| Formula | Space group | Theory | Unit cell volume (12 atoms) [Å³] |
|---|---|---|---|
| ZnPtTh | Pnma | PBEsol | 242.8 |